First-principles data

With r²SCAN, we obtain for CuF₁₂MnRh₂ [P1̄] (remark: not the ground state) a total magnetic moment of 4.22 μB/formula unit.

With r2SCAN+rVV10, we obtain for cesium trichlorocuprate(II) [I4/mmm] a total magnetic moment of 0.00 μB/formula unit.

Calculations on AgBr₃₂Ca₁₆Cs₁₅I₁₆ [Cm] with r2SCAN0 yield a total magnetic moment of 0.00 μB/formula unit.

Calculations on BiClMn₂ [P6̄m2] with r²SCAN yield a total magnetic moment of 0.00 μB/formula unit.